{"compound": "monoclinic SrSeO3", "space_group": "P21/m", "system": "n-type conduction", "method": "r2SCAN with spin–orbit coupling", "Seebeck coefficient at 900 K and a carrier concentration of 1e+18 cm⁻³ [μV/K]": -770, "Seebeck coefficient at 900 K and a carrier concentration of 1e+19 cm⁻³ [μV/K]": -572, "Seebeck coefficient at 900 K and a carrier concentration of 1e+20 cm⁻³ [μV/K]": -374, "Seebeck coefficient at 900 K and a carrier concentration of 1e+21 cm⁻³ [μV/K]": -182}
{"compound": "orthorhombic HgCd2Se2S", "space_group": "Cmc21", "system": "hole carriers", "method": "HSE06 with spin–orbit coupling", "Seebeck coefficient at 900 K and a carrier concentration of 1e+18 cm⁻³ [μV/K]": 669, "Seebeck coefficient at 900 K and a carrier concentration of 1e+19 cm⁻³ [μV/K]": 478, "Seebeck coefficient at 900 K and a carrier concentration of 1e+20 cm⁻³ [μV/K]": 285, "Seebeck coefficient at 900 K and a carrier concentration of 1e+21 cm⁻³ [μV/K]": 129}
{"compound": "tetragonal ordered Mg0.25Zn0.75Te", "space_group": "I-42m", "system": "n-type conduction", "method": "r2SCAN with spin–orbit coupling", "Seebeck coefficient at 900 K and a carrier concentration of 1e+18 cm⁻³ [μV/K]": -454, "Seebeck coefficient at 900 K and a carrier concentration of 1e+19 cm⁻³ [μV/K]": -273, "Seebeck coefficient at 900 K and a carrier concentration of 1e+20 cm⁻³ [μV/K]": -155}
{"compound": "Sr2MgSb2", "space_group": "Cmc21", "system": "holes", "method": "r2SCAN with spin–orbit coupling", "remark": "The undoped crystal's own electrons and holes change the coefficient by 10 μV/K or more up to 10¹⁸ per cm³ at 900 K, and the second set's often at heavier doping and lower temperature too. Those values hang on the gap, and on giving electrons and holes the same relaxation time. r2SCAN usually makes a gap too narrow. HSE06 gives these bands a gap of 1.17 eV", "Seebeck coefficient at 900 K and a carrier concentration of 1e+18 cm⁻³ [μV/K]": 596, "Seebeck coefficient at 900 K and a carrier concentration of 1e+19 cm⁻³ [μV/K]": 424, "Seebeck coefficient at 900 K and a carrier concentration of 1e+20 cm⁻³ [μV/K]": 233, "Seebeck coefficient at 900 K and a carrier concentration of 1e+21 cm⁻³ [μV/K]": 80}
{"compound": "Li2O2", "space_group": "Immm", "system": "electrons", "method": "r2SCAN with spin–orbit coupling", "Seebeck coefficient at 900 K and a carrier concentration of 1e+18 cm⁻³ [μV/K]": -755, "Seebeck coefficient at 900 K and a carrier concentration of 1e+19 cm⁻³ [μV/K]": -557, "Seebeck coefficient at 900 K and a carrier concentration of 1e+20 cm⁻³ [μV/K]": -360, "Seebeck coefficient at 900 K and a carrier concentration of 1e+21 cm⁻³ [μV/K]": -172}
{"compound": "tetragonal Cu2MgSnSe4", "space_group": "P-42m", "system": "n-type conduction", "method": "HSE06 with spin–orbit coupling", "Seebeck coefficient at 900 K and a carrier concentration of 1e+18 cm⁻³ [μV/K]": -161, "Seebeck coefficient at 900 K and a carrier concentration of 1e+19 cm⁻³ [μV/K]": -229, "Seebeck coefficient at 900 K and a carrier concentration of 1e+20 cm⁻³ [μV/K]": -115}
{"compound": "monoclinic SrGa2O4", "space_group": "P21/c", "system": "n-type conduction", "method": "r2SCAN with spin–orbit coupling", "Seebeck coefficient at 900 K and a carrier concentration of 1e+18 cm⁻³ [μV/K]": -510, "Seebeck coefficient at 900 K and a carrier concentration of 1e+19 cm⁻³ [μV/K]": -314, "Seebeck coefficient at 900 K and a carrier concentration of 1e+20 cm⁻³ [μV/K]": -139}
{"compound": "monoclinic CaSeO4·2H2O", "space_group": "C2/c", "system": "n-type conduction", "method": "HSE06 with spin–orbit coupling", "Seebeck coefficient at 900 K and a carrier concentration of 1e+18 cm⁻³ [μV/K]": -572, "Seebeck coefficient at 900 K and a carrier concentration of 1e+19 cm⁻³ [μV/K]": -374, "Seebeck coefficient at 900 K and a carrier concentration of 1e+20 cm⁻³ [μV/K]": -187, "Seebeck coefficient at 900 K and a carrier concentration of 1e+21 cm⁻³ [μV/K]": -52}
{"compound": "tetragonal C24H20BRb", "space_group": "I-42m", "system": "hole carriers", "method": "HSE06 with spin–orbit coupling", "remark": "The holes are so heavy that they may hop rather than move in bands, which the calculation assumes", "Seebeck coefficient at 900 K and a carrier concentration of 1e+18 cm⁻³ [μV/K]": 813, "Seebeck coefficient at 900 K and a carrier concentration of 1e+19 cm⁻³ [μV/K]": 614, "Seebeck coefficient at 900 K and a carrier concentration of 1e+20 cm⁻³ [μV/K]": 416, "Seebeck coefficient at 900 K and a carrier concentration of 1e+21 cm⁻³ [μV/K]": 211}
{"compound": "monoclinic In3AsTe3", "space_group": "Cm", "system": "n-type conduction", "method": "r2SCAN with spin–orbit coupling", "remark": "The undoped crystal's own electrons and holes change the coefficient by 10 μV/K or more up to 10¹⁸ per cm³ at 300 K, up to 10¹⁹ at 600 K and up to 10¹⁹ at 900 K, and the second set's often at heavier doping and lower temperature too. Those values hang on the gap, and on giving electrons and holes the same relaxation time. r2SCAN usually makes a gap too narrow. HSE06 gives these bands a gap of 0.37 eV", "Seebeck coefficient at 900 K and a carrier concentration of 1e+18 cm⁻³ [μV/K]": -76, "Seebeck coefficient at 900 K and a carrier concentration of 1e+19 cm⁻³ [μV/K]": -106, "Seebeck coefficient at 900 K and a carrier concentration of 1e+20 cm⁻³ [μV/K]": -105}
{"compound": "SnNb3S6", "space_group": "P6322", "system": "electrons", "method": "r2SCAN with spin–orbit coupling", "remark": "The undoped crystal's own electrons and holes change the coefficient by 10 μV/K or more up to 10²¹ per cm³ at 300 K, up to 10²¹ at 600 K and up to 10²¹ at 900 K, and the second set's often at heavier doping and lower temperature too. Those values, of which some even have their sign reversed, hang on the overlap, and on giving electrons and holes the same relaxation time. r2SCAN can close a real gap. HSE06 gives these bands no gap", "Seebeck coefficient at 900 K and a carrier concentration of 1e+18 cm⁻³ [μV/K]": 39, "Seebeck coefficient at 900 K and a carrier concentration of 1e+19 cm⁻³ [μV/K]": 39, "Seebeck coefficient at 900 K and a carrier concentration of 1e+20 cm⁻³ [μV/K]": 40, "Seebeck coefficient at 900 K and a carrier concentration of 1e+21 cm⁻³ [μV/K]": 49}
{"compound": "rhombohedral ZnAlSbTe", "space_group": "R3m", "system": "hole carriers", "method": "HSE06 with spin–orbit coupling", "Seebeck coefficient at 900 K and a carrier concentration of 1e+18 cm⁻³ [μV/K]": 591, "Seebeck coefficient at 900 K and a carrier concentration of 1e+19 cm⁻³ [μV/K]": 395, "Seebeck coefficient at 900 K and a carrier concentration of 1e+20 cm⁻³ [μV/K]": 212, "Seebeck coefficient at 900 K and a carrier concentration of 1e+21 cm⁻³ [μV/K]": 79}